Ba2MgO3 in No. 15, electrons / r²SCAN with spin–orbit coupling / thermoelectric power (TEP) at 900 K with doping of 1e+18 per cubic centimetre -731 uV/K / thermoelectric power (TEP) at 900 K with doping of 1e+19 per cubic centimetre -533 uV/K / thermoelectric power (TEP) at 900 K with doping of 1e+20 per cubic centimetre -335 uV/K / thermoelectric power (TEP) at 900 K with doping of 1e+21 per cubic centimetre -145 uV/K
Rb2Mg(H2P2O7)2·2H2O in No. 2, holes / r²SCAN with spin–orbit coupling (remark: The holes are so heavy that they may hop rather than move in bands, which the calculation assumes) / thermoelectric power (TEP) at 900 K with doping of 1e+18 per cubic centimetre 842 uV/K / thermoelectric power (TEP) at 900 K with doping of 1e+19 per cubic centimetre 644 uV/K / thermoelectric power (TEP) at 900 K with doping of 1e+20 per cubic centimetre 446 uV/K / thermoelectric power (TEP) at 900 K with doping of 1e+21 per cubic centimetre 246 uV/K
SnH5C2PO3 in No. 9, electrons / r²SCAN with spin–orbit coupling / thermoelectric power (TEP) at 900 K with doping of 1e+18 per cubic centimetre -666 uV/K / thermoelectric power (TEP) at 900 K with doping of 1e+19 per cubic centimetre -468 uV/K / thermoelectric power (TEP) at 900 K with doping of 1e+20 per cubic centimetre -270 uV/K / thermoelectric power (TEP) at 900 K with doping of 1e+21 per cubic centimetre -81 uV/K
ScRh3C in No. 221, holes / r²SCAN with spin–orbit coupling (remark: The undoped crystal's own electrons and holes change the coefficient by 10 μV/K or more up to 10²⁰ per cm³ at 300 K, up to 10²¹ at 600 K and up to 10²¹ at 900 K, and the second set's often at heavier doping and lower temperature too. Those values hang on the overlap, and on giving electrons and holes the same relaxation time. r2SCAN can close a real gap. HSE06 gives these bands no gap) / thermoelectric power (TEP) at 900 K with doping of 1e+18 per cubic centimetre 37 uV/K / thermoelectric power (TEP) at 900 K with doping of 1e+19 per cubic centimetre 39 uV/K / thermoelectric power (TEP) at 900 K with doping of 1e+20 per cubic centimetre 50 uV/K / thermoelectric power (TEP) at 900 K with doping of 1e+21 per cubic centimetre 118 uV/K
La2SiO4(CO3) in No. 2, electrons / r²SCAN with spin–orbit coupling (remark: The electrons are so heavy that they may hop rather than move in bands, which the calculation assumes) / thermoelectric power (TEP) at 900 K with doping of 1e+18 per cubic centimetre -844 uV/K / thermoelectric power (TEP) at 900 K with doping of 1e+19 per cubic centimetre -646 uV/K / thermoelectric power (TEP) at 900 K with doping of 1e+20 per cubic centimetre -447 uV/K / thermoelectric power (TEP) at 900 K with doping of 1e+21 per cubic centimetre -249 uV/K
Ba2ZnB6O12 in No. 2, holes / r²SCAN with spin–orbit coupling / thermoelectric power (TEP) at 900 K with doping of 1e+18 per cubic centimetre 719 uV/K / thermoelectric power (TEP) at 900 K with doping of 1e+19 per cubic centimetre 521 uV/K / thermoelectric power (TEP) at 900 K with doping of 1e+20 per cubic centimetre 322 uV/K / thermoelectric power (TEP) at 900 K with doping of 1e+21 per cubic centimetre 116 uV/K
Ca4SnS5 in No. 79, holes / HSE06 with spin–orbit coupling / thermoelectric power (TEP) at 900 K with doping of 1e+18 per cubic centimetre 672 uV/K / thermoelectric power (TEP) at 900 K with doping of 1e+19 per cubic centimetre 474 uV/K / thermoelectric power (TEP) at 900 K with doping of 1e+20 per cubic centimetre 274 uV/K / thermoelectric power (TEP) at 900 K with doping of 1e+21 per cubic centimetre 61 uV/K
ZnTa2N4 in No. 227, electrons / r²SCAN with spin–orbit coupling (remark: The undoped crystal's own electrons and holes change the coefficient by 10 μV/K or more up to 10¹⁸ per cm³ at 600 K and up to 10¹⁹ at 900 K, and the second set's often at heavier doping and lower temperature too. Those values hang on the gap, and on giving electrons and holes the same relaxation time. r2SCAN usually makes a gap too narrow. HSE06 gives these bands a gap of 1.10 eV) / thermoelectric power (TEP) at 900 K with doping of 1e+18 per cubic centimetre -227 uV/K / thermoelectric power (TEP) at 900 K with doping of 1e+19 per cubic centimetre -305 uV/K / thermoelectric power (TEP) at 900 K with doping of 1e+20 per cubic centimetre -154 uV/K
beta-quartz SiO2, electrons / HSE06 with spin–orbit coupling / thermoelectric power (TEP) at 900 K with doping of 1e+18 per cubic centimetre -553 uV/K / thermoelectric power (TEP) at 900 K with doping of 1e+19 per cubic centimetre -356 uV/K / thermoelectric power (TEP) at 900 K with doping of 1e+20 per cubic centimetre -171 uV/K
SiAsTe3 in No. 148, holes / HSE06 with spin–orbit coupling / thermoelectric power (TEP) at 900 K with doping of 1e+18 per cubic centimetre 448 uV/K / thermoelectric power (TEP) at 900 K with doping of 1e+19 per cubic centimetre 454 uV/K / thermoelectric power (TEP) at 900 K with doping of 1e+20 per cubic centimetre 260 uV/K / thermoelectric power (TEP) at 900 K with doping of 1e+21 per cubic centimetre 82 uV/K
SnGeO3 in No. 14, electrons / r²SCAN with spin–orbit coupling / thermoelectric power (TEP) at 900 K with doping of 1e+18 per cubic centimetre -580 uV/K / thermoelectric power (TEP) at 900 K with doping of 1e+19 per cubic centimetre -382 uV/K / thermoelectric power (TEP) at 900 K with doping of 1e+20 per cubic centimetre -196 uV/K / thermoelectric power (TEP) at 900 K with doping of 1e+21 per cubic centimetre -72 uV/K
Sb2Se3 in R-3c, holes / r²SCAN with spin–orbit coupling (remark: The undoped crystal's own electrons and holes change the coefficient by 10 μV/K or more up to 10¹⁸ per cm³ at 300 K, up to 10¹⁹ at 600 K and up to 10²⁰ at 900 K, and the second set's often at heavier doping and lower temperature too. Those values, of which some even have their sign reversed, hang on the gap, and on giving electrons and holes the same relaxation time. r2SCAN usually makes a gap too narrow. HSE06 gives these bands a gap of 0.30 eV) / thermoelectric power (TEP) at 900 K with doping of 1e+18 per cubic centimetre -32 uV/K / thermoelectric power (TEP) at 900 K with doping of 1e+19 per cubic centimetre -8 uV/K / thermoelectric power (TEP) at 900 K with doping of 1e+20 per cubic centimetre 86 uV/K